{"compound": "Sr₂LaGaO₅", "space_group": "Fmmm", "method": "r2SCAN+U, at the ground state's structure", "estimated EC − E_5d(Ce³⁺) [eV]": 0.53}